Simulation summary

According to r2SCAN+rVV10, Ag2MgSiS4 in Pc has a total spin moment of 0.00 μB per formula unit.

At the r2SCAN+rVV10 level, Cu3TaTeSe2S in Cm shows a total spin moment of 0.00 μB per formula unit.

At the r²SCAN level, CsRb3Hg2F4 in P4mm shows a total spin moment of 0.00 μB per formula unit.

According to HSE12, NaLaVO4 in P4/nmm (remark: not the ground state) has a total spin moment of 1.00 μB per formula unit.

At the r2SCANh level, Cd3BeS4 in P-43m shows a total spin moment of 0.00 μB per formula unit.

According to r2SCANh, rubidium iron molybdate in P-3m1 (remark: in its own antiferromagnetic order) has a total spin moment of 0.00 μB per formula unit.

According to PBEsol, Pt4CoRuCu8 in P2/m (remark: another spin order may be lower) has a total spin moment of 1.82 μB per formula unit.

At the AM05 level, spinel FeCr2S4 in Fd-3m shows a total spin moment of 2.02 μB per formula unit.

At the LDA+U level, InNiGaF6 in P312 shows a total spin moment of 2.00 μB per formula unit.

According to r2SCAN+rVV10, Cu6InP3 in Pmm2 has a total spin moment of 0.00 μB per formula unit.

At the r²SCAN level, Nb2BeB2 in Cmcm shows a total spin moment of 0.00 μB per formula unit.

At the r2SCAN+rVV10 level, BaPdH4 in Immm shows a total spin moment of 0.00 μB per formula unit.

According to r2SCAN+rVV10, Li4ScH3O2 in R-3m has a total spin moment of 0.00 μB per formula unit.

According to r²SCAN, FeIr4ZnGa2 in P4/mmm has a total spin moment of 4.41 μB per formula unit.

At the r²SCAN level, D022 hafnium trialuminide in I4/mmm shows a total spin moment of 0.00 μB per formula unit.

According to r²SCAN, CaMnPF in P4/nmm has a total spin moment of 0.00 μB per formula unit.